Computed values

formula & symmetry & functional & result \\
\hline
hexagonal MgRhGa & P-62m, #189 & DFT-r2SCAN & cell volume 145.5 Å³; number of atoms in the cell 9 \\
tetragonal ZnYPd2 & P4/mmm, #123 & r2SCAN+rVV10 & cell volume (Z = 1) 69.65 Å³ \\
Zr2Si & P-62m & PET-MAD-S 1.6 (machine-learned potential) & cell volume 179.0 Å³; number of formula units Z 3 \\
Ti6Al3C2N & P6322 & DFT-r2SCAN & cell volume (24 atoms) 326.5 Å³ \\
tetragonal Sr7Co2O11 & I4/mmm, #139 & DFT-r2SCAN & cell volume 565.2 Å³; number of formula units Z 2; volume per atom 14.13 Å³ \\
rhombohedral SrMgPd2 & R-3m, #166 & DFT-r2SCAN & cell volume (hexagonal axes) 278.7 Å³; number of formula units Z 3 \\
hexagonal Zr2VGa3 & P63/mmc, #194 & DFT-r2SCAN & cell volume 207.2 Å³; number of formula units Z 2 \\
tetragonal Ti2FePdSb2 & I-42d, #122 & DFT-PBEsol & cell volume 427.8 Å³; number of atoms in the cell 24 \\